Computed values

[MEAM (force field)] Ti (space group P6/mmm): energy relative to the hcp structure = 143.6 meV/atom
[DFT (r2SCAN)] Hf (space group Fm3̄m, #225) (remark: doubtful: it includes the strain energy of another functional's geometry): energy relative to the hcp structure = 83.19 meV/atom